Calculated properties

| crystal | symmetry | system | theory | remark | result |
|---|---|---|---|---|---|
| ErNiGe2 | Immm | - | r²SCAN | - | imaginary part of the interband dielectric function at 3 eV 16; imaginary part of the interband dielectric function at 5 eV 11 |
| ordered LiTa0.75Nb0.25O3 | R3 | - | r²SCAN | - | mean linear CTE at 300 K 11.6 10⁻⁶/K; mean coefficient of linear thermal expansion from 300 to 1000 K 13.6 10⁻⁶/K; coefficient of thermal expansion at 300 K in the full quasiharmonic approximation 12.3 10⁻⁶/K; thermodynamic Gruneisen parameter (300 K) 1.43; isochoric temperature derivative of pressure at 300 K 4.2 MPa/K; ZPE-induced relative change in equilibrium volume 1.06 % of volume |
| Fr2Tl3Sb | C2/c | - | r²SCAN | - | electronic density of states N(EF) with SO coupling 0.31 per eV per atom |
| In2AlP3 | Imm2 | - | PBEsol | - | lowest ω_opt(Γ) (< 0 if imaginary) 66.95 cm⁻¹; mean phonon thermal conductivity κph at a temperature of 300 K 30.25 W/(m K); κl,avg (300 K, no isotope scattering) 30.37 W/(m K) |
| K2ZnO2 | Ibam | - | r²SCAN | - | highest polar LO phonon frequency 485 cm⁻¹ |
| La23Mg4Rh7 | P63mc | - | r²SCAN | - | E_f -0.44 eV per atom |
| NiPd9Sn2 | P4/mmm | - | r²SCAN | - | spontaneous magnetization 0.13 T; spin polarisation at the Fermi level -29 % |
| ordered CdSe0.75Te0.25 | Cm | +2.4% biaxial strain in the (100) plane, other dimensions held | Stillinger-Weber (force field) | - | strain-induced change in total energy 12.31 meV per atom; average of the two in-plane principal stresses (tension taken as positive) 2.697 GPa |
| VMoB2 | Pmc21 | - | r²SCAN | - | Fermi-level DOS projected onto V 3d orbitals (per eV per V atom) 1.04; Fermi-level DOS projected onto Mo 4d orbitals (per eV per Mo atom) 0.65; Fermi-level DOS projected onto B 2p orbitals (per eV per B atom) 0.087 |
| HfTe4 | P21/m | - | vdW-DF3-opt2 | - | net magnetic moment μ 0.00 Bohr magnetons per atom |
| ordered PtTe0.5Se1.5 | C2/m | - | HSE06 + spin-orbit coupling | - | S (undoped, third-best conducting axis, 300 K) 267 μV K⁻¹; S (undoped, third-best conducting axis, 600 K) 61 μV K⁻¹; S (undoped, third-best conducting axis, 900 K) -30 μV K⁻¹ |
| Ca2Ag6In | P-3m1 | - | r²SCAN | metallic, and in good metals electrons carry most of the heat | Pugh's ductility index (B/G) 8.21; longitudinal wave velocity 3.27 km/s; transverse elastic wave velocity vt 1.06 km/s; mean sound velocity vm 1.21 km/s; Debye temperature (ΘD) 129 K; minimum lattice contribution to the thermal conductivity 0.39 W/(m K) |